Simulation summary

formula, symmetry, method, result
InSiHS, #11, r2SCAN+rVV10, unit cell volume 193.6 Å³; number of atoms in the cell 8
2H-gallium(II) sulfide, -, rev-vdW-DF2, unit cell volume 174.5 Å³; number of atoms in the cell 8; volume per atom 21.81 Å³
inverse spinel magnesium indium sulfide, #74, DFT (PBEsol), unit cell volume 614.6 Å³; number of formula units Z 4
In5As4P, #160, r2SCAN meta-GGA, unit cell volume (hexagonal axes) 837.6 Å³; number of formula units Z 3; volume per atom 27.92 Å³
BeAg2GeTe3S, P1, r2SCAN meta-GGA, unit cell volume (Z = 1) 209.9 Å³; volume per atom 26.24 Å³
rhombohedral antimony, -, AM05, unit cell volume (hexagonal axes) 180.8 Å³; number of atoms in the cell 6
EuCdGeSe4, #40, vdW-DF-cx, unit cell volume 733.0 Å³; number of formula units Z 4
Mo3Si2, #127, rMS-RPBEl, unit cell volume 142.7 Å³; number of formula units Z 2